First-principles data

Crystal, Space group, System, Functional, κL along a in a single 100 nm grain [W/m-K], Grain-interior phonon thermal conductivity parallel to b at 100 nm grain size [W/m-K], Lattice thermal conductivity κL of an individual 100 nm crystallite along the c axis [W/m-K]
Rb3AuGe4, Pmmn, at 300 K, r2SCAN, 0.36, 0.29, 0.65
MnP₂S₆, C2, 300 K, r2SCAN+rVV10, 7.9, 7.6, 1.8
strontium calcium phosphide SrCa₂P₂, P3̄m1, 300 K, r2SCAN+rVV10, 3.2, 3.2, 2.6
In2S3, P61, at 600 K, r2SCAN+rVV10, 0.75, 0.75, 0.90
silver iron vanadium oxide AgFeV₂O₇, P1̄, 300 K, r2SCAN+U, 1.6, 1.5, 1.6
strontium lanthanum iridium oxide Sr₂LaIrO₆, R3̄, 300 K, r2SCAN, 1.8, 1.8, 1.4
bradleyite (Na₃Mg(CO₃)(PO₄)), -, 300 K, r2SCAN, 1.5, 1.9, 1.6
aluminum vanadium tungsten oxide AlVW₂O₈, P2/c, 300 K, r2SCAN+U, 7.3, 5.9, 6.2
Sc2O2S, P63/mmc, at 300 K, r2SCAN, 12, 12, 7.8
strontium manganese oxide Sr₃Mn₂O₇, I4/mmm, 300 K, r2SCAN+U, 7.2, 7.2, 2.8
BaCo2V2O8, I41/acd, at 600 K, r2SCAN+U, 1.3, 1.3, 1.9
samarium copper sulfide SmCuS₂, P2₁/c, 300 K, r2SCAN, 1.1, 1.4, 1.3
SnGe₃S₄, Pm, 300 K, r2SCAN+rVV10, 1.7, 5.5, 0.83
strontium bismuth arsenide Sr₃BiAs, Pmmn, 300 K, r2SCAN+rVV10, 0.66, 0.60, 0.43
CsTmSiS₄, P2₁2₁2₁, 300 K, r2SCAN+rVV10, 0.85, 1.3, 0.39
barium iron oxide BaFe₄O₇, P6₃/m, 300 K, r2SCAN+U, 3.1, 3.1, 2.3